BaPrAuS3 in Cmcm by r2SCAN+rVV10 with independent particles and HSE06's gap, where absorption reaches 1 per μm (remark: by direct transitions alone, 0.34 eV above the indirect gap) -> photon energy at which absorption reaches 1 per μm 2.64 eV